{"compound": "barium tin lead oxide Ba2SnPbO6", "space_group": "No. 123", "method": "MACE-MPA-0 (machine-learned potential)", "bulk modulus [GPa]": 113}
{"compound": "Ta2SbS4", "space_group": "No. 164", "method": "r2SCAN+rVV10", "density [g/cm³]": 7.05, "energy above competing phases [meV/atom]": 30, "cohesive energy [eV/atom]": 5.55, "states at Fermi level [per eV per atom]": 0.43}